First-principles data

Ti2Ni2Pt (P4/mbm) was studied in r²SCAN, where its B<sub>0</sub> equals 203 GPa.
Within HSE06, Mg3La3IrPd2 (P-62m) is found to have a N(E) within ~0.2 eV of E<sub>F</sub> of 0.549 states/eV per atom.
Within r2SCAN+rVV10, Au (001) bonded to Si<sub>3</sub>N<sub>4</sub> (0001) (β-silicon nitride structure) is found to have an interface spacing of 1.94 Å.
Within PBEsol, Ag<sub>2</sub>GeSe<sub>2</sub>Te (Cmc2<sub>1</sub>) is found to have a lowest zone-center optical phonon frequency (negative if imaginary) of 22.20 1/cm, an isotropic average of the lattice thermal conductivity tensor at 300 K of 0.551 W/m-K and an average κ<sub>L</sub> at 300 K (isotopically pure) of 0.552 W/m-K.
The (101) facet of MgCdGe<sub>2</sub>P<sub>4</sub> (I-4) (terminated by a half-occupied layer of P, with Mg beneath, from the bulk band edges) was studied in r²SCAN, where its VBM depth below vacuum equals 4.9 eV.
Within HSE06, Mg<sub>3</sub>ReH<sub>7</sub> (P6<sub>3</sub>/mmc) is found to have a theoretical energy band gap of 3.7 eV.
The (100) surface of Ti4Fe (I4/m) (3.5 Å film) was studied in r²SCAN, where its surface energy σ equals 2.3 J/m^2.
Within r²SCAN, BaZn2O3 (Immm) is found to have an electron m* (∥ c) of 0.31 m0, an electron mass parallel to the a-axis of 0.32 m0 and a conduction-band effective mass along b of 0.38 m0.